Calculated properties

crystal; space group; method; result
MgCoGeO4; Imma, no. 74; r²SCAN+U; "hole effective mass along [010] 1.4 m₀; m_h* along a 2.1 m₀; hole effective mass along c 22 m₀"
Ac2ClF5; Immm; r2SCAN; "hole effective mass along [010] 6.3 m₀; hole effective mass along c 9.0 m₀; m_h* along a 28 m₀"
SnGe4O9; C2, no. 5; r2SCAN; "hole effective mass at 5° from the a* axis 2.0 m₀; hole effective mass along [010] 5.5 m₀; hole effective mass at 5° from the c axis 11 m₀"
C14H11DyN2O11; P-1, no. 2; r²SCAN+rVV10; "hole effective mass at 12° from the normal to the ac plane 27 m₀; hole effective mass at 13° from the a* axis 42 m₀"